When Pd1 Si24 Ta11 [C2, No. 5] is calculated with DFT-r2SCAN, the volume of the unit cell (Z = 2) is 1035 Å³.
When Cd5 S2 Se4 Zn1 [P3m1, No. 156] is calculated with PET-OMat-S (machine-learned potential), the conventional cell volume (Z = 1) is 330.9 Å³.
We ran DFT-PBE on BaB3C3 clathrate and found that its unit cell volume (Z = 2) is 125.2 Å³ and its volume per atom is 8.940 Å³.
We ran r²SCAN+rVV10 on PdTa2O7 [P21/c] and found that its unit-cell volume (40 atoms) is 456.4 Å³.